First-principles data

At the BLYP level, Sc₂C₃N₆ (space group #12) shows a volume of the conventional unit cell (22 atoms) of 255.1 Å³.

According to DFT (PBEsol), Zn₂STe (space group #156) has a volume of the conventional unit cell of 93.85 Å³, a number of formula units Z of 1 and a volume per atom of 23.46 Å³.

At the PET-MAD-S 1.6+D3(BJ) (machine-learned potential) level, Y3Sc5N8 (space group Cmm2) shows a unit cell volume of 398.1 Å³ and a number of atoms in the cell of 32.

At the DFT (PBE) level, B1 lithium chloride shows a unit cell volume of 136.5 Å³ and a number of atoms in the cell of 8.

According to DFT (PBEsol), rutile TiO2 (space group P42/mnm) has a cell volume of 62.11 Å³ and a number of atoms in the cell of 6.

At the hybrid DFT (HSE06) level, SrMgZnCuSi₂ (space group #12) shows a volume of the conventional unit cell of 463.3 Å³, a number of formula units Z of 4 and a volume per atom of 19.30 Å³.

At the MACE-MPA-0 (machine-learned potential) level, TlAlS₂ (space group #15) (remark: doubtful: it relaxed to a cell whose proportions differ from the given one's by over 8%) shows a conventional cell volume (16 atoms) of 449.2 Å³ and a volume per atom of 28.07 Å³.

According to DFT (LDA), WIr (space group I41/amd) has a unit-cell volume (Z = 4) of 115.9 Å³.

According to DFT (r2SCAN), Sr₂Rh₄Sn₃Sb (space group #115) has a volume of the conventional unit cell of 221.9 Å³, a number of formula units Z of 1 and a volume per atom of 22.19 Å³.

At the DFT (LDA) level, InAl₃PSb₃ (space group #160) shows a cell volume V (hexagonal axes) of 654.0 Å³ and a number of atoms in the cell of 24.

According to PBEsol+D3(BJ), antifluorite lithium sulphide (space group #225) has a cell volume V of 174.6 Å³ and a number of formula units Z of 4.

According to DFT (r2SCAN), Y₂ScInF₁₂ (space group #121) has a conventional cell volume of 603.5 Å³, a number of formula units Z of 2 and a volume per atom of 18.86 Å³.